DFT results

Within r²SCAN+rVV10, Cs6Br7 in P2/m is found to have a total spin moment of 0.00 μB/formula unit. Within DFT-r2SCAN, Gd2PtRu3 in R-3m (remark: doubtful; another spin order may be lower) is found to have a total spin moment of 12.96 μB/formula unit. BaCeN2 in P6_3/mmc was studied in DFT-HSE06, where its total spin moment equals 0.00 μB/formula unit. Ba2VTaO6 in P4/mmm was studied in DFT-PBE (remark: another spin order may be lower), where its total spin moment equals 1.81 μB/formula unit.